When Ba2MgUTe5 (Cmc21) is calculated with r²SCAN+rVV10, the barium 5p occupation number per atom is 6.0, the Ba 5p-band center vs. VBM (occupied states) is -13.32 eV, the uranium 6d occupation number per atom is 2.5, the uranium 5f occupation number per atom is 2.9, the U 5f-band center vs. VBM (occupied states) is -0.89 eV and the tellurium 5s occupation number per atom is 1.8.